- Al$_3$HfIr$_2$PdZr$_2$ in Amm2: r²SCAN ΔE$_{hull}$ 12 meV/atom, cohesion energy 6.16 eV/atom, density of states at the Fermi level 0.42 per eV per atom, γ$_{bare}$ 8.82 mJ/(mol K²), density ρ 9.95 g/cc, formation energy with SOC -0.955 eV/atom
- MnGa2WO8 in Cmmm: r2SCAN+U Cv (T = 50 K) 24 J/(mol K), Cv (T = 100 K) 76 J/(mol K), Cv (T = 200 K) 166 J/(mol K), Cv (T = 298 K) 217 J/(mol K), Cv (T = 600 K) 274 J/(mol K), Cv (T = 1000 K) 289 J/(mol K)
- C$_4$MoSi$_3$ in P3m1: PBEsol+DMFT electronic heat capacity coefficient 3.192 mJ/(mol K²)
- AlC$_2$Fe$_2$MgNi$_4$ in I4/mmm: PBEsol+DMFT electronic heat capacity coefficient 23.32 mJ/(mol K²)
- intermetallic CaYGa$_2$Al$_2$ in P$\bar{3}$m1: r²SCAN ΔE$_{hull}$ 49 meV/atom, cohesion energy 3.72 eV/atom, density of states at the Fermi level 0.32 per eV per atom, γ$_{bare}$ 4.56 mJ/(mol K²), density ρ 3.93 g/cc
- VWPt2 in Cmmm, orthorhombic: r²SCAN ΔE$_{hull}$ 50 meV/atom, cohesion energy 6.42 eV/atom, density of states at the Fermi level 0.56 per eV per atom, γ$_{bare}$ 5.28 mJ/(mol K²), density ρ 17.54 g/cc, formation energy with SOC -0.410 eV/atom
- intermetallic La$_3$ScMg$_2$ in P4/mmm: r²SCAN ΔE$_{hull}$ 46 meV/atom, cohesion energy 3.25 eV/atom, density of states at the Fermi level 1.21 per eV per atom, γ$_{bare}$ 17.10 mJ/(mol K²), density ρ 4.48 g/cc
- tantalum nickel boride TaNiB$_3$ in Cmcm: r²SCAN ΔE$_{hull}$ 58 meV/atom, cohesion energy 6.76 eV/atom, density of states at the Fermi level 0.39 per eV per atom, γ$_{bare}$ 4.65 mJ/(mol K²), density ρ 10.31 g/cc, formation energy with SOC -0.515 eV/atom
- lithium cobalt chloride LiCo$_2$Cl$_6$ in C2/c: r2SCAN+U+rVV10 ΔE$_{hull}$ 122 meV/atom, density of states at the Fermi level 0.40 per eV per atom, γ$_{bare}$ 8.55 mJ/(mol K²), density ρ 2.75 g/cc
- intermetallic Co$_3$RuAl$_4$ in P4/mmm: r²SCAN ΔE$_{hull}$ 16 meV/atom, cohesion energy 4.93 eV/atom, density of states at the Fermi level 0.24 per eV per atom, γ$_{bare}$ 4.56 mJ/(mol K²), density ρ 6.72 g/cc
- intermetallic YPdPtAl in P$\bar{3}$m1: r²SCAN ΔE$_{hull}$ 26 meV/atom, cohesion energy 5.50 eV/atom, density of states at the Fermi level 0.51 per eV per atom, γ$_{bare}$ 4.80 mJ/(mol K²), density ρ 9.27 g/cc, formation energy with SOC -1.109 eV/atom
- magnesium rhodium silicide Mg$_3$Rh$_4$Si in I4/mmm: r²SCAN ΔE$_{hull}$ 1 meV/atom, cohesion energy 4.64 eV/atom, density of states at the Fermi level 0.31 per eV per atom, γ$_{bare}$ 5.92 mJ/(mol K²), density ρ 7.66 g/cc
- intermetallic Mg$_4$Pd$_5$Au in P4/mmm: r²SCAN ΔE$_{hull}$ 39 meV/atom, cohesion energy 3.70 eV/atom, density of states at the Fermi level 0.29 per eV per atom, γ$_{bare}$ 6.8 mJ/(mol K²), density ρ 8.69 g/cc, formation energy with SOC -0.616 eV/atom
- intermetallic Y$_6$RhZn in I4/mmm: r²SCAN ΔE$_{hull}$ 88 meV/atom, cohesion energy 4.23 eV/atom, density of states at the Fermi level 0.73 per eV per atom, γ$_{bare}$ 13.76 mJ/(mol K²), density ρ 5.29 g/cc
- Fe3Ni3Pt2 in Pmmm: r²SCAN ΔE$_{hull}$ 2 meV/atom, cohesion energy 5.16 eV/atom, density of states at the Fermi level 0.54 per eV per atom, γ$_{bare}$ 10.16 mJ/(mol K²), density ρ 12.25 g/cc, formation energy with SOC -0.239 eV/atom
- Tl3V5O14 in P31m: r²SCAN Cv (T = 50 K) 134 J/(mol K), Cv (T = 100 K) 222 J/(mol K), Cv (T = 200 K) 348 J/(mol K), Cv (T = 298 K) 416 J/(mol K), Cv (T = 600 K) 502 J/(mol K), Cv (T = 1000 K) 530 J/(mol K)
- μ-Co$_7$Mo$_6$: r²SCAN ΔE$_{hull}$ 83 meV/atom, cohesion energy 5.06 eV/atom, density of states at the Fermi level 0.85 per eV per atom, γ$_{bare}$ 26.1 mJ/(mol K²), density ρ 9.84 g/cc
- intermetallic TiCo$_7$ in P$\bar{6}$m2: PBEsol+DMFT electronic heat capacity coefficient 55.320 mJ/(mol K²)
- intermetallic PdAu$_2$Zn$_3$ in P4/mmm: r²SCAN ΔE$_{hull}$ 8 meV/atom, cohesion energy 2.91 eV/atom, density of states at the Fermi level 0.27 per eV per atom, γ$_{bare}$ 3.84 mJ/(mol K²), density ρ 12.78 g/cc, formation energy with SOC -0.350 eV/atom
- Y7C2Sb3 in Cmmm: r²SCAN ΔE$_{hull}$ 94 meV/atom, cohesion energy 5.14 eV/atom, density of states at the Fermi level 0.53 per eV per atom, γ$_{bare}$ 14.9 mJ/(mol K²), density ρ 5.80 g/cc, formation energy with SOC -0.834 eV/atom
- TlMn2O4 in C2/c: r2SCAN+U ΔE$_{hull}$ 84 meV/atom, density of states at the Fermi level 0.14 per eV per atom, γ$_{bare}$ 2.31 mJ/(mol K²), density ρ 7.05 g/cc, formation energy with SOC -1.601 eV/atom
- HfO$_2$-Y$_2$O$_3$-TiO$_2$ glass (molar ratio 53.3:21.2:25.5): r2SCAN+rVV10 (remark: a learned potential made the glass) phonon contribution to the entropy at room temperature 2.39 k_B per atom, vibrational zero-point energy 66.8 meV/atom
- intermetallic SrMgPtAg in R3m: r²SCAN ΔE$_{hull}$ 72 meV/atom, cohesion energy 3.58 eV/atom, density of states at the Fermi level 0.32 per eV per atom, γ$_{bare}$ 3.04 mJ/(mol K²), density ρ 7.14 g/cc, formation energy with SOC -0.542 eV/atom
- titanium tin oxide Ti$_6$Sn$_2$O in P$\bar{3}$m1: r²SCAN ΔE$_{hull}$ 0.0 meV/atom, cohesion energy 5.11 eV/atom, density of states at the Fermi level 0.75 per eV per atom, γ$_{bare}$ 15.84 mJ/(mol K²), density ρ 6.20 g/cc, formation energy with SOC -0.943 eV/atom